First-principles data

Task: estimate the vdW-DF-C09 result for orthorhombic IrRu₃ [Imm2].
Answer: volume of the conventional unit cell (8 atoms) 108.7 Å³ and volume per atom 13.58 Å³

Q: What does BEEF-vdW give for monoclinic Sr₂CaWO₆?
A: The volume of the conventional unit cell is 287.2 Å³ and the number of atoms in the cell is 20.

Task: estimate the r²SCAN result for MoCu3 [P63/mmc].
Answer: volume of the conventional unit cell 101.3 Å³ and number of atoms in the cell 8

Q: What does GGA-PBEsol give for tetragonal Tl₂MnSnSe₄ [I4̄2m]?
A: The volume of the conventional unit cell is 419.4 Å³ and the number of atoms in the cell is 16.

Q: What does r²SCAN give for monoclinic AuGe(PO₄)₂ [C2/m]?
A: The volume of the conventional unit cell is 288.7 Å³ and the number of atoms in the cell is 24.

Task: estimate the r²SCAN result for YTaGe [P4/nmm].
Answer: volume of the conventional unit cell (6 atoms) 126.4 Å³

Task: estimate the EAM (force field) result for TaAlCo3Cu [R3m].
Answer: volume of the conventional unit cell (hexagonal axes) 238.2 Å³, number of formula units Z 3 and volume per atom 13.23 Å³

Q: What does LDA give for monoclinic Cd₃Sc₃As₃SeS₂ [Cm]?
A: The volume of the conventional unit cell (Z = 2) is 626.6 Å³ and the volume per atom is 26.11 Å³.

Q: What does GGA-PBEsol give for trigonal MnSnCl₆ [P312] (remark: not the ground state)?
A: The volume of the conventional unit cell (Z = 1) is 182.4 Å³ and the volume per atom is 22.80 Å³.

Task: estimate the PET-OMAD-S (machine-learned potential) result for tetragonal Ca₄PbTeSe₄ [I4/m].
Answer: volume of the conventional unit cell (Z = 2) 544.6 Å³ and volume per atom 27.23 Å³

Q: What does r²SCAN give for tetragonal Sr₂Pd₃ZnSb₄ [P4̄m2]?
A: The volume of the conventional unit cell (10 atoms) is 236.7 Å³.

Q: What does r2SCAN+rVV10 give for anti-CdCl2-type Cs2O [R-3m]?
A: The volume of the conventional unit cell (hexagonal axes) is 287.0 Å³ and the number of formula units Z is 3.

Task: estimate the r2SCAN+D3(BJ) result for monoclinic Zr₄I₈BrCl₃ [Cm].
Answer: volume of the conventional unit cell 1160 Å³ and number of formula units Z 2

Task: estimate the HSE result for orthorhombic CsAsTeO₆ [Imma].
Answer: volume of the conventional unit cell (36 atoms) 476.6 Å³ and volume per atom 13.24 Å³

Task: estimate the LDA result for tetragonal MgZnS₂ [P4̄m2].
Answer: volume of the conventional unit cell 80.51 Å³ and number of atoms in the cell 4

Q: What does r²SCAN give for tetragonal AcPtGe [I4₁md]?
A: The volume of the conventional unit cell (12 atoms) is 295.8 Å³ and the volume per atom is 24.65 Å³.

Q: What does r2SCAN+rVV10 give for monoclinic NH₄WCl₄ [C2]?
A: The volume of the conventional unit cell (40 atoms) is 622.4 Å³.

Q: What does GFN1-xTB (tight binding) give for orthorhombic SiGe₅ [Imm2]?
A: The volume of the conventional unit cell (12 atoms) is 287.2 Å³.

Task: estimate the HSE result for hexagonal CaInGe [P6₃/mmc].
Answer: volume of the conventional unit cell (6 atoms) 146.3 Å³ and volume per atom 24.38 Å³

Q: What does GGA-PBEsol give for monoclinic Li₃BrICl [Cc]?
A: The volume of the conventional unit cell (Z = 4) is 602.5 Å³.

Q: What does PET-OMat-S+D3(BJ) (machine-learned potential) give for hexagonal zinc sulphide?
A: The volume of the conventional unit cell is 77.91 Å³ and the number of formula units Z is 2.

Q: What does rVV10 give for trigonal SnMoS₂Se₂ [P3m1]?
A: The volume of the conventional unit cell is 267.4 Å³ and the number of formula units Z is 2.

Task: estimate the GGA-PBEsol result for orthorhombic Ga₄Sb₃Bi [Pmm2].
Answer: volume of the conventional unit cell 234.4 Å³ and number of formula units Z 1

Q: What does LDA give for cubic magnesium indium selenide [Fd3̄m]?
A: The volume of the conventional unit cell (56 atoms) is 1434 Å³ and the volume per atom is 25.61 Å³.

Task: estimate the SCAN+rVV10 result for CdRhPdZn [F-43m].
Answer: volume of the conventional unit cell (Z = 4) 238.2 Å³

Task: estimate the HSE06+D3(BJ) result for C24H22N2O4 [P-1].
Answer: volume of the conventional unit cell (Z = 1) 477.8 Å³

Q: What does r²SCAN give for tetragonal Y₂Sc₂Ge₂C [I4/mmm]?
A: The volume of the conventional unit cell is 290.5 Å³ and the number of atoms in the cell is 14.

Q: What does PBEsol+D3(BJ) give for Se [Pbam] (remark: doubtful: it relaxed to a cell whose proportions differ from the given one's by over 8%)?
A: The volume of the conventional unit cell (4 atoms) is 84.39 Å³.

Q: What does r²SCAN give for CoGe [Pnma]?
A: The volume of the conventional unit cell (Z = 4) is 104.4 Å³.

Task: estimate the r²SCAN result for tetragonal Ni₅ZnSe [P4/mmm].
Answer: volume of the conventional unit cell (Z = 1) 84.14 Å³ and volume per atom 12.02 Å³

Task: estimate the r²SCAN result for perovskite CaTcO₃.
Answer: volume of the conventional unit cell 231.8 Å³ and number of formula units Z 4

Q: What does GGA-PBEsol give for cubic NbOs₃ [Pm3̄m]?
A: The volume of the conventional unit cell is 58.85 Å³ and the number of formula units Z is 1.